Calculated properties

Within an independent-particle absorption spectrum (r2SCAN, shifted to HSE06's gap), beta-NaFeO2-type MgSiN2 is found to have a calculated height of the onset of absorption above the band gap of 0.61 eV, a birefringence at 589 nm of 0.021 and a refractive index at 589 nm of 2.00.
BeSnP2 [#122] was studied in an independent-particle absorption spectrum (r2SCAN, shifted to HSE06's gap), where its calculated height of the onset of absorption above the band gap equals 0.98 eV, its birefringence at 589 nm equals 0.176 and its refractive index at 589 nm equals 3.43.
Within r2SCAN meta-GGA, MnZrO3 [R3c] (gap: own, wavelength: 370, thickness: 500) is found to have a calculated height of the onset of absorption above the band gap of 0.04 eV, a refractive index at 370 nm of 2.24 and a birefringence at 370 nm of 0.203.
Within r2SCAN+U+rVV10, TmCuO3 [Pnma] (remark: 4f levels left out) is found to have a calculated height of the onset of absorption above the band gap of 0.09 eV.